Simulation summary

* Zn₂Ir₃La₃ (Cmcm): r2SCAN meta-GGA La 5d orbital occupancy per atom 2.3, centroid of the occupied La 5d PDOS (EF = 0) -2.61 eV, La 4f orbital occupancy per atom 0.2, centroid of the occupied La 4f PDOS (EF = 0) -1.95 eV, Ir 5d orbital occupancy per atom 8.2, centroid of the occupied Ir 5d PDOS (EF = 0) -2.33 eV
* AuNb₄C₂As (P6̄m2): r2SCAN meta-GGA resistivity × MFP, worst axis 31.5 ×10⁻¹⁶ Ω m²
* CdPbSSe (P3m1): optB86b-vdW direction-averaged hole mass mh (harmonic mean) 0.711 m0
* CsFeSe₂O₇ (R32): r2SCAN+U magnetic moment 0.0 Bohr magnetons per atom
* orthorhombic SrCaGe(101)/orthorhombic BiVO₄(001) heterostructure: r2SCAN+rVV10 with HSE06 band edges valence band discontinuity ΔEv (positive if higher in SrCaGe) 2.98 eV
* arsenic dioxide (Pnma): r2SCAN+rVV10 DOS effective mass m*_DOS (holes) 9.2 m0, effective density of states in the valence band at room temperature 7e+20 per cm³, E(VB) − E(VB−1) 0.00 eV
* SiS₂O₈ (C2/m), 600 K: r2SCAN+rVV10 frequency at which the normalised accumulated lattice thermal conductivity reaches 50% 152 cm-1, frequency at which the normalised accumulated lattice thermal conductivity reaches 90% 372 cm-1
* CaSc4O6 (Cmcm): r2SCAN meta-GGA first-neighbor distance r(Sc–O) 2.02 angstrom, first-neighbor distance r(Ca–O) 2.29 angstrom
* IrNb₂Si₂ (P4/mbm): r2SCAN meta-GGA reflectance at 450 nm 50 %, reflectance at 550 nm 50 %, reflectance at 633 nm 49 %, reflectance at 650 nm 49 %
* NbZr2S3Te3 (Cm): rVV10 density of states within about 0.2 eV of the Fermi energy 0.537 states/eV per atom, polycrystalline shear modulus in the Voigt-Reuss-Hill approximation 18.84 GPa, Young's modulus E in the Hill approximation 47.65 GPa, νH 0.265
* ordered Ge₀.₅Si₂.₅N₄ (F4̄3m), at 6 gigapascals: DFT (PBEsol) (remark: without LO-TO splitting) ω_max(Γ) 988 cm-1
* ZrPuB₄ (P6/mmm): r2SCAN meta-GGA reflectance at 450 nm 47 %, reflectance at 550 nm 49 %, reflectance at 633 nm 51 %, reflectance at 650 nm 51 %
* Mo₇Nb₉ (Pm3̄m): vdW-DF3-opt1 density of states within about 0.4 eV of the Fermi energy 0.764 states/eV per atom
* SnRh₈Ge₂ (Immm): r2SCAN meta-GGA CIE 1976 lightness 85, a* coordinate in CIELAB color space 1, yellowness (b*) 1, C* 1
* AuNa₅O₄ (C2/m), 600 K: r2SCAN meta-GGA size of cubic forces relative to harmonic forces in per cent for classical thermal motion 30, Γ_4ph as a percentage of Γ_total for heat-carrying phonons 15, coherences' conductivity κC as a percentage of total lattice thermal conductivity 12
* rhombohedral trifluoride-structured AlF₃(112̄0)–Al(001) interface: r2SCAN+rVV10 with HSE06 band edges barrier height ΦBn 1.20 eV